Simulation summary

r2SCAN shifted to the HSE06 gap run on Ga1 In3 N4 (No. 8) finished: calculated optical absorption onset relative to Eg = 0.06 eV, energy at which direct absorption first reaches 10 per micrometre = 2.29 eV, direct-transition absorption coefficient α(589 nm) = 9.1 per μm, theoretical maximum power conversion efficiency of a 0.5 μm thick solar cell from direct absorption = 30.1 %
r2SCAN meta-GGA run on Br1 Ca2 I1 O1 (No. 12) finished: conduction-band effective mass = 0.89 m₀
r2SCAN meta-GGA run on N6 Sc1 Y5 (No. 12) finished: vib. free energy (50 K) = 56 meV atom⁻¹, vib. free energy (100 K) = 55 meV atom⁻¹, vib. free energy (200 K) = 46 meV atom⁻¹, vib. free energy (298 K) = 28 meV atom⁻¹, vib. free energy (600 K) = -63 meV atom⁻¹, vib. free energy (1000 K) = -242 meV atom⁻¹
r2SCAN+U run on Ba2 Ca1 Cr2 O6 (No. 139) finished: ΔE_hull = 39 meV atom⁻¹, density = 5.50 g/cc
r2SCAN+U run on YMo2F11 (Ibam) finished: ΔE_hull = 6 meV atom⁻¹, density = 4.20 g/cc
r2SCAN+U run on delafossite CoPdO₂ finished: average linear CTE at 100 K = 2.3 ppm/°C, average linear CTE at 200 K = 4.4 ppm/°C, average linear CTE at 300 K = 5.9 ppm/°C, average linear CTE at 400 K = 6.8 ppm/°C, average linear CTE at 500 K = 7.3 ppm/°C, average linear CTE at 700 K = 7.8 ppm/°C
SCAN+rVV10 run on MgHfSi2O7 (C2) finished: photon energy at which the absorption coefficient reaches 10 μm⁻¹ = 6.459 eV, reflectivity R(λ = 589 nm) = 7.761 %, n at 589 nm = 1.772, extinction coefficient k at 589 nm = 0.000, n at 193 nm = 2.313, extinction coefficient k at 193 nm = 0.123
HSE06 hybrid DFT run on cubic Sc₂O₃, N_{O} center finished: E(4+/2+) - E_VBM = 1.30 eV, E_CBM - E(4+/2+) = 4.39 eV, E(2+/0) - E_VBM = 1.87 eV, E_CBM - E(2+/0) = 3.83 eV, E(0/1-) - E_VBM = 2.19 eV, E_CBM - E(0/1-) = 3.51 eV
r2SCAN+U and HSE06 run on Ca1 O10 V4 (No. 25) finished: second-order elastic constant C11 = 201 GPa, second-order elastic constant C12 = 96.4 GPa, second-order elastic constant C13 = 31.5 GPa, second-order elastic constant C22 = 172 GPa, second-order elastic constant C23 = 26.9 GPa, second-order elastic constant C33 = 43.2 GPa
PET-OMat-S (machine-learned potential) run on Pb5 S1 Se3 Te1 (No. 107), uniaxial strain ∥ [001]: -2.25%, transverse dimensions constant finished: lowest zone-center optical phonon frequency (negative if imaginary) = -52.23 1/cm
r2SCAN meta-GGA run on Cu1 Pt4 Sb3 Sr2 (No. 115), Mössbauer signal from 121Sb nuclei finished: average Mössbauer isomer shift (IS) referenced to InSb = 1.76 mm/s
r2SCAN meta-GGA run on Pt5 Si1 (No. 12) finished: color coordinate L* = 83, a* value = 0.00, yellowness (b*) = 6, CIELAB chroma C* = 6
r2SCAN meta-GGA run on CaY2Ni4Ga2 (C2/m) finished: second-order elastic constant C46 = 13.4 GPa
r2SCAN+rVV10 with HSE06 band edges run on Cd2 Se1 Te1 (No. 122), Se_{Cd} center (remark: further charges may be stable) finished: luminescence band width at 300 K for capture of an electron by the defect with charge +1 = 0.39 eV
r2SCAN meta-GGA run on Zr2As2TeS (Imm2) finished: electronic DOS at the Fermi energy = 0.075 per eV per atom
r2SCAN meta-GGA run on Ge1 Mg2 Ru2 (No. 127) finished: ⟨V_Bader⟩(Mg) = 6.1 Å^3, ⟨V_Bader⟩(Ru) = 25.7 Å^3, ⟨V_Bader⟩(Ge) = 19.5 Å^3